DFT results

Q: What does r2SCAN meta-GGA give for Pt6Si4Ta in P-6m2, No. 187?
A: The unit cell volume (Z = 1) is 166.1 Å³ and the volume per atom is 15.10 Å³.

Task: estimate the HSE06 hybrid DFT result for H6LiNa2Rh in Fm-3m, No. 225.
Answer: unit cell volume (40 atoms) 374.4 Å³ and volume per atom 9.360 Å³

Q: What does r2SCAN meta-GGA give for CGe3 in C2/m, No. 12?
A: The unit cell volume (Z = 4) is 269.1 Å³ and the volume per atom is 16.82 Å³.

Q: What does r2SCAN meta-GGA give for AlAu4 in P2_13, No. 198?
A: The volume of the conventional unit cell is 339.8 Å³ and the number of formula units Z is 4.

Q: What does r2SCAN meta-GGA give for CdMgO2 in Cmc2_1, No. 36?
A: The volume of the conventional unit cell is 208.2 Å³ and the number of formula units Z is 4.

Q: What does WC give for BaTa4C6 in P4/mmm?
A: The conventional cell volume is 163.9 Å³, the number of formula units Z is 1 and the volume per atom is 14.90 Å³.

Task: estimate the PET-OMat-S (machine-learned potential) result for CoNi3 in I4/mmm, No. 139.
Answer: unit cell volume (Z = 2) 86.19 Å³

Q: What does SevenNet-0+D3(BJ) (machine-learned potential) give for GaIn4P5 in R3m, No. 160?
A: The cell volume V (hexagonal axes) is 732.4 Å³, the number of formula units Z is 3 and the volume per atom is 24.41 Å³.

Task: estimate the GFN1-xTB (tight binding) result for rock-salt vanadium(III) nitride in Fm-3m, No. 225.
Answer: unit cell volume 66.62 Å³, number of formula units Z 4 and volume per atom 8.328 Å³

Q: What does r2SCAN meta-GGA give for Be3N4Ta2 in P6_3/mmc, No. 194?
A: The cell volume is 307.1 Å³ and the number of formula units Z is 4.

Task: estimate the WC result for BC8 elemental silicon.
Answer: unit cell volume 289.6 Å³, number of atoms in the cell 16 and volume per atom 18.10 Å³

Q: What does r2SCAN meta-GGA give for B16Hg2V9 in P-6m2, No. 187?
A: The volume of the conventional unit cell (Z = 1) is 244.1 Å³.